Calculated properties

crystal  method  remark  refractive index at 1550 nm
amorphous Ge33Sb21Se23Te23  r²SCAN with HSE06's shift  a learned potential made the glass  4.490
amorphous Ge0.06Sb0.3Te0.07Se0.57  r²SCAN with HSE06's shift  a learned potential made the glass  3.165
amorphous In0.09Ge0.22Te0.69  r²SCAN with HSE06's shift  a learned potential made the glass  4.405
glassy Te-Si-In (29 at.% Si and 17 at.% In, balance Te)  r²SCAN with HSE06's shift  a learned potential made the glass  3.496
amorphous Ga6Se94  r²SCAN with HSE06's shift  a learned potential made the glass  2.638
amorphous In0.1Ge0.05S0.85  r²SCAN with HSE06's shift  a learned potential made the glass  2.184
amorphous Ag0.17As0.33S0.5  r²SCAN with HSE06's shift  a learned potential made the glass  2.896
amorphous Sb0.25Te0.38Se0.37  r²SCAN with HSE06's shift  a learned potential made the glass  4.320